| Crystal | Symmetry | System | Method | Remark | Result |
|---|---|---|---|---|---|
| NbZrW2C4 | P2/m | in the HfZrW2C4 lattice | optB88-vdW | - | density of states within about 0.2 eV of the Fermi energy 0.372 states/eV per atom |
| In6PAs2Sb3 | P3m1 | S_P defect, 1 out of 4 | MS0 | doubtful: it includes the strain energy of another functional's geometry | substitution energy -0.21 eV |
| LaRh2GaP | P4/nmm | - | r2SCAN | - | 450 nm reflectance 45 %; 550 nm reflectance 41 %; 633 nm reflectance 47 %; 650 nm reflectance 49 % |
| YAsP4 | P21/m | - | r2SCAN shifted to the HSE06 gap | - | n(0) 3.37; electronic part of the relative permittivity (εel) 11.3; refractive index at 589 nm 3.86; birefringence in the long-wavelength limit 0.175; birefringence at a wavelength of 589 nm 0.592; threshold energy for direct absorption of 1 per micrometer 1.31 eV |
| Mn2Ni5Si | Pbam | - | r2SCAN | - | V/N 11.3 Å³/atom |
| GaNpSn2Br8 | P2/m | - | r2SCAN+U | - | site-projected magnetic moment of Np 3.78 Bohr magnetons |
| ZrZn6 | Fm-3m | - | MACE-MPA-0 (machine-learned potential) | - | wavenumber of the lowest-lying optical phonon at the Brillouin zone centre (negative if imaginary) 49.38 cm^-1 |
| Ge4Si3C | Pm | under biaxial strain of -2.4% in the (100) plane | HSE12 | - | V/N 17.8 Å³/atom |